Zr4Os2C (Fd-3m); r²SCAN; elastic tensor component C11: 302 GPa; elastic tensor component C12: 140 GPa; elastic tensor component C44: 87.6 GPa
monoclinic CuMgMn₃O₈ (#8); r2SCAN+U and HSE06; elastic tensor component C44: 66.3 GPa; elastic tensor component C55: 60.9 GPa; elastic tensor component C66: 46.2 GPa; elastic tensor component C15: -18.4 GPa; elastic tensor component C25: 12.6 GPa; elastic tensor component C35: 18.8 GPa
ZnAl2GeN4 (I-42m); r²SCAN; elastic tensor component C11: 294 GPa; elastic tensor component C12: 151 GPa; elastic tensor component C13: 158 GPa; elastic tensor component C33: 285 GPa; elastic tensor component C44: 169 GPa; elastic tensor component C66: 168 GPa
triclinic Na₂Cu₃Ge₄O₁₂ (#2); r²SCAN; elastic tensor component C11: 179 GPa; elastic tensor component C12: 50.5 GPa; elastic tensor component C13: 54.8 GPa; elastic tensor component C22: 81.6 GPa; elastic tensor component C23: 37.3 GPa; elastic tensor component C33: 133 GPa